Calculated properties

- Al2AsN (P4/mmm): DFT-LDA unit-cell volume 53.27 Å³, number of formula units Z 1
- zinc-blende GeSi: r2SCAN meta-GGA unit-cell volume (8 atoms) 170.6 Å³
- MoB2O6 (Pmn21): r2SCAN+U unit-cell volume (Z = 2) 220.9 Å³
- Ac3 Lu1 O6 (Cm): r2SCAN meta-GGA unit-cell volume 347.8 Å³, number of formula units Z 2, volume per atom 17.39 Å³
- O4 Sc4 Se3 (Amm2): PBEsol0 unit-cell volume 325.4 Å³, number of formula units Z 2
- In2AlN3 (P-3m1): CHGNet 0.3.0 (machine-learned potential) unit-cell volume 68.82 Å³, number of formula units Z 1
- C2 F6 Mg1 O6 S2 (R-3): HSE06+D3 unit-cell volume (hexagonal axes) 680.9 Å³, number of formula units Z 3
- LaPt3Sn (I4mm): r2SCAN meta-GGA unit-cell volume (Z = 2) 210.4 Å³
- Ni2 Sc1 Ti2 Zr1 (Pmc2₁): r2SCAN meta-GGA unit-cell volume (12 atoms) 201.0 Å³
- Na3Ga (P4/mmm): MS-B86bl unit-cell volume 118.8 Å³, number of atoms in the cell 4
- Ir4SiPd (P-6m2): PET-OMat-S (machine-learned potential) unit-cell volume 86.79 Å³, number of atoms in the cell 6, volume per atom 14.46 Å³
- Al3 Cr1 O6 (R3): PET-OMat-S (machine-learned potential) unit-cell volume (hexagonal axes, 30 atoms) 274.0 Å³